Calculated properties

With r²SCANh, we obtain for NaCuMg28Al2O32 [Cmmm, orthorhombic] a formation enthalpy of -2.9 eV/atom.